| compound | space group | case | theory | result |
|---|---|---|---|---|
| Hf₂RuCu | #225 | +0.8% uniaxial deformation along [110] | r²SCAN | lowest optical phonon at the zone centre (negative if imaginary) 113.8 cm⁻¹ |
| Ni₃CuAl₄ | #123 | - | SevenNet-0 (machine-learned potential) | lowest optical phonon at the zone centre (negative if imaginary) 56.18 cm⁻¹ |
| AgBi₂F₈ | #12 | - | PET-MAD-S 1.6 (machine-learned potential) | lowest optical phonon at the zone centre (negative if imaginary) 51.72 cm⁻¹ |
| Ba2AlTaO6 | Fm-3m | - | GGA-PBEsol | lowest optical phonon at the zone centre (negative if imaginary) 135.1 cm⁻¹; mean electronic relative permittivity 4.704; mean lattice thermal conductivity at 300 K 8.741 W/(m K); mean lattice thermal conductivity at 300 K with a single isotope of each element 8.775 W/(m K); long-wavelength refractive index (mean over directions) 2.169; birefringence (extraordinary less ordinary index) 0.000 |
| B₃As₂Sb | #119 | under an applied pressure of 10 GPa | r²SCAN | lowest optical phonon at the zone centre (negative if imaginary) 139.8 cm⁻¹; mean lattice thermal conductivity at 300 K 368.4 W/(m K); lattice thermal conductivity across the c axis at 300 K 443.1 W/(m K); mean lattice thermal conductivity at 300 K with a single isotope of each element 445.0 W/(m K) |
| Mg₃Pt₂Au | #123 | +1.5% (110) biaxial strain, out-of-plane dimension fixed | HSE06 | lowest optical phonon at the zone centre (negative if imaginary) 52.89 cm⁻¹ |
| LuMoO4Br | P-1 | -0.8% uniaxial strain along [001] | HSE06 | lowest optical phonon at the zone centre (negative if imaginary) 49.02 cm⁻¹ |
| ordered CdS₀.₈Se₀.₂ | #160 | under an applied pressure of 4 GPa | PET-OMat-S (machine-learned potential) | lowest optical phonon at the zone centre (negative if imaginary) 23.49 cm⁻¹ |